DFT results

When neutral Au(In) in PdAuAgIn (#131) (relative to the pure elements, supercell of 32 atoms) is calculated with BEEF-vdW (remark: doubtful: it includes the strain energy of another functional's geometry), the formation energy E_f is 0.18 eV.